Within PBEsol+DMFT, Ni5In in Cmmm is found to have an electronic heat capacity coefficient of 50.940 mJ/(mol K²).

the Rh-Pd-Ag compound RhPdAg4 in Pmmm was studied in PBEsol+DMFT, where its electronic heat capacity coefficient equals 14.130 mJ/(mol K²).

Within PBEsol+DMFT, Ti2GaGe3 in Amm2 (+1.6% biaxial strain in the (001) plane) is found to have an electronic heat capacity coefficient of 5.262 mJ/(mol K²).

Within PBEsol+DMFT, V2S3 in R-3c is found to have an electronic heat capacity coefficient of 4.510 mJ/(mol K²).

Ir4Ni in R-3m was studied in PBEsol+DMFT, where its electronic heat capacity coefficient equals 15.655 mJ/(mol K²).

Within PBEsol+DMFT, ordered PdGe0.5Si0.5 in Fm-3m is found to have an electronic heat capacity coefficient of 1.934 mJ/(mol K²).

La3Fe2B2N3 in I4/mmm was studied in PBEsol+DMFT, where its electronic heat capacity coefficient equals 72.28 mJ/(mol K²).

Within PBEsol+DMFT, the Ta-Ni compound Ta2Ni in Fmmm is found to have an electronic heat capacity coefficient of 6.987 mJ/(mol K²).